DFT results

| Crystal | Symmetry | Method | Result |
|---|---|---|---|
| Fr$_{2}$YInBr$_{6}$ | No. 225 | r2SCAN+rVV10 | field gradient Vzz (Fr) 0.00 ×10²¹ V/m²; field gradient Vzz (Y) 0.00 ×10²¹ V/m²; field gradient Vzz (In) 0.00 ×10²¹ V/m²; field gradient Vzz (Br) 9.55 ×10²¹ V/m²; field gradient's asymmetry (Br) 0.00; quadrupole coupling size (Br) 71.3 MHz |
| CsGdMnS$_{3}$ | No. 63 | r2SCAN+rVV10 | field gradient Vzz (Cs) 6.47 ×10²¹ V/m²; field gradient's asymmetry (Cs) 0.33; quadrupole coupling size (Cs) 0.536 MHz; highest NQR line (Cs) 0.114 MHz; field gradient Vzz (Gd) 8.09 ×10²¹ V/m²; field gradient's asymmetry (Gd) 0.53 |
| Mg$_{3}$Pd$_{2}$Zn$_{2}$Ga$_{4}$ | No. 164 | r²SCAN | field gradient Vzz (Pd) 4.62 ×10²¹ V/m²; field gradient's asymmetry (Pd) 0.00; quadrupole coupling size (Pd) 73.8 MHz; highest NQR line (Pd) 22.1 MHz; field gradient Vzz (Zn) 2.33 ×10²¹ V/m²; field gradient's asymmetry (Zn) 0.00 |
| K$_{3}$ScU$_{2}$O$_{9}$ | No. 164 | r²SCAN | field gradient Vzz (Sc) 0.131 ×10²¹ V/m²; field gradient's asymmetry (Sc) 0.00; quadrupole coupling size (Sc) 0.699 MHz; highest NQR line (Sc) 0.150 MHz; field gradient Vzz (U) 2.11 ×10²¹ V/m²; field gradient's asymmetry (U) 0.00 |
| ordered Ba$_{0.5}$Ca$_{0.5}$TiN$_{2}$ | No. 99 | r²SCAN | field gradient Vzz (Ba) 11.1 ×10²¹ V/m²; field gradient's asymmetry (Ba) 0.00; quadrupole coupling size (Ba) 63.5 MHz; highest NQR line (Ba) 31.7 MHz; field gradient Vzz (Ca) 1.66 ×10²¹ V/m²; field gradient's asymmetry (Ca) 0.00 |
| La$_{8}$ZnIn$_{3}$ | No. 36 | r²SCAN | field gradient Vzz (Zn) 2.36 ×10²¹ V/m²; field gradient's asymmetry (Zn) 0.02; quadrupole coupling size (Zn) 6.97 MHz; highest NQR line (Zn) 2.09 MHz |
| Li$_{3}$RaSb$_{2}$ | No. 12 | r2SCAN+rVV10 | field gradient Vzz (Ra) -4.51 ×10²¹ V/m²; field gradient's asymmetry (Ra) 0.89 |
| KLa$_{2}$OsO$_{6}$ | No. 14 | r²SCAN | field gradient Vzz (K) -3.45 ×10²¹ V/m²; field gradient's asymmetry (K) 0.17; quadrupole coupling size (K) 5.04 MHz; highest NQR line (K) 2.53 MHz; field gradient Vzz (La) -17.1 ×10²¹ V/m²; field gradient's asymmetry (La) 0.76 |
| La5Au2Si2 | Cmce | r²SCAN | field gradient Vzz (Si) 2.98 ×10²¹ V/m²; field gradient's asymmetry (Si) 0.25 |
| Cd2Ta2O7 | Fd-3m | r²SCAN | field gradient Vzz (Cd) -16.7 ×10²¹ V/m²; field gradient's asymmetry (Cd) 0.00; field gradient Vzz (Ta) 7.89 ×10²¹ V/m²; field gradient's asymmetry (Ta) 0.00; quadrupole coupling size (Ta) 605 MHz; highest NQR line (Ta) 130 MHz |
| LaGaI4 | C2/m | r2SCAN+rVV10 | field gradient Vzz (La) -8.32 ×10²¹ V/m²; field gradient's asymmetry (La) 0.31; quadrupole coupling size (La) 41.4 MHz; highest NQR line (La) 8.79 MHz; field gradient Vzz (Ga) 1.60 ×10²¹ V/m²; field gradient's asymmetry (Ga) 0.21 |
| Mg$_{2}$Ga$_{2}$Te$_{5}$ | No. 164 | r2SCAN+rVV10 | field gradient Vzz (Mg) 0.084 ×10²¹ V/m²; field gradient's asymmetry (Mg) 0.00; quadrupole coupling size (Mg) 0.406 MHz; highest NQR line (Mg) 0.122 MHz; field gradient Vzz (Ga) -5.19 ×10²¹ V/m²; field gradient's asymmetry (Ga) 0.00 |
| RhBi2 | C2/m | r2SCAN+rVV10 | field gradient Vzz (Rh) -4.58 ×10²¹ V/m²; field gradient's asymmetry (Rh) 0.70 |
| Ta$_{2}$CSe$_{2}$ | No. 166 | r2SCAN+rVV10 | field gradient Vzz (Se) -5.64 ×10²¹ V/m²; field gradient's asymmetry (Se) 0.00 |
| AgInSe$_{2}$ | No. 166 | r²SCAN | field gradient Vzz (Se) -1.11 ×10²¹ V/m²; field gradient's asymmetry (Se) 0.00 |
| Hf6Co16Ge7 | Fm-3m | r²SCAN | field gradient Vzz (Hf) 7.17 ×10²¹ V/m²; field gradient's asymmetry (Hf) 0.00; quadrupole coupling size (Hf) 584 MHz; highest NQR line (Hf) 125 MHz |
| Y$_{3}$PdAu$_{2}$In$_{3}$ | No. 189 | r²SCAN | field gradient Vzz (Y) -2.75 ×10²¹ V/m²; field gradient's asymmetry (Y) 0.78; field gradient Vzz (Pd) 6.29 ×10²¹ V/m²; field gradient's asymmetry (Pd) 0.00; quadrupole coupling size (Pd) 100 MHz; highest NQR line (Pd) 30.1 MHz |
| Bi$_{2}$Te$_{3}$ | No. 164 | r2SCAN+rVV10 | field gradient Vzz (Bi) 1.99 ×10²¹ V/m²; field gradient's asymmetry (Bi) 0.00; quadrupole coupling size (Bi) 20.3 MHz; highest NQR line (Bi) 3.38 MHz |
| Y$_{2}$HfAg | No. 123 | r²SCAN | field gradient Vzz (Ag) -3.95 ×10²¹ V/m²; field gradient's asymmetry (Ag) 0.00 |
| Sc$_{4}$Rh$_{5}$Ga | No. 123 | r²SCAN | field gradient Vzz (Ga) -3.51 ×10²¹ V/m²; field gradient's asymmetry (Ga) 0.00; quadrupole coupling size (Ga) 14.5 MHz; highest NQR line (Ga) 7.25 MHz |
| GdCuO$_{3}$ | No. 167 | r²SCAN | field gradient Vzz (Gd) 16.8 ×10²¹ V/m²; field gradient's asymmetry (Gd) 0.00; quadrupole coupling size (Gd) 515 MHz; highest NQR line (Gd) 258 MHz; field gradient Vzz (Cu) -0.31 ×10²¹ V/m²; field gradient's asymmetry (Cu) 0.00 |
| Mg$_{3}$PtGa | No. 14 | r²SCAN | field gradient Vzz (Ga) -9.74 ×10²¹ V/m²; field gradient's asymmetry (Ga) 0.16; quadrupole coupling size (Ga) 40.3 MHz; highest NQR line (Ga) 20.2 MHz |
| CaSc$_{5}$Ag$_{6}$ | No. 71 | r²SCAN | field gradient Vzz (Ca) -0.34 ×10²¹ V/m²; field gradient's asymmetry (Ca) 0.82; quadrupole coupling size (Ca) 0.338 MHz; highest NQR line (Ca) 0.067 MHz |
| La4MgSi3O13 | P63 | r²SCAN | field gradient Vzz (Mg) -1.05 ×10²¹ V/m²; field gradient's asymmetry (Mg) 0.00; quadrupole coupling size (Mg) 5.04 MHz; highest NQR line (Mg) 1.51 MHz; field gradient Vzz (Si) -1.51 ×10²¹ V/m²; field gradient's asymmetry (Si) 0.98 |
| Sr$_{4}$Mn$_{3}$O$_{8}$Cl$_{2}$ | No. 139 | r2SCAN+U | field gradient Vzz (Cl) 0.37 ×10²¹ V/m²; field gradient's asymmetry (Cl) 0.00; quadrupole coupling size (Cl) 0.727 MHz; highest NQR line (Cl) 0.363 MHz |
| Hf$_{2}$Ti$_{3}$In$_{3}$ | No. 71 | r²SCAN | field gradient Vzz (Hf) -2.86 ×10²¹ V/m²; field gradient's asymmetry (Hf) 0.56; quadrupole coupling size (Hf) 233 MHz; highest NQR line (Hf) 48.3 MHz |
| FrCmS$_{2}$ | No. 166 | r2SCAN+rVV10 | field gradient Vzz (Fr) -41.9 ×10²¹ V/m²; field gradient's asymmetry (Fr) 0.00; field gradient Vzz (S) -0.136 ×10²¹ V/m²; field gradient's asymmetry (S) 0.20; quadrupole coupling size (S) 0.229 MHz; highest NQR line (S) 0.115 MHz |
| Tl$_{2}$IrBr$_{2}$F$_{4}$ | No. 12 | r2SCAN+rVV10 | field gradient Vzz (Tl) 8.06 ×10²¹ V/m²; field gradient's asymmetry (Tl) 0.78; field gradient Vzz (Br) 41.9 ×10²¹ V/m²; field gradient's asymmetry (Br) 0.07; quadrupole coupling size (Br) 313 MHz; highest NQR line (Br) 157 MHz |
| Sc$_{7}$Ru$_{2}$Se$_{2}$ | No. 44 | r²SCAN | field gradient Vzz (Ru) -12.5 ×10²¹ V/m²; field gradient's asymmetry (Ru) 0.50; quadrupole coupling size (Ru) 139 MHz; highest NQR line (Ru) 39.9 MHz |
| BaAg$_{2}$SnTe$_{3}$Se | No. 1 | r2SCAN+rVV10 | field gradient Vzz (Se) 27.4 ×10²¹ V/m²; field gradient's asymmetry (Se) 0.59 |
| η-Mn3N2 | I4/mmm | r²SCAN | field gradient Vzz (N) -0.82 ×10²¹ V/m²; field gradient's asymmetry (N) 0.00; quadrupole coupling size (N) 0.407 MHz; highest NQR line (N) 0.305 MHz |
| Ba2TiSi2O8 | P4bm | r²SCAN | field gradient Vzz (Ba) -15.5 ×10²¹ V/m²; field gradient's asymmetry (Ba) 0.27; quadrupole coupling size (Ba) 88.7 MHz; highest NQR line (Ba) 44.9 MHz; field gradient Vzz (Ti) 1.35 ×10²¹ V/m²; field gradient's asymmetry (Ti) 0.00 |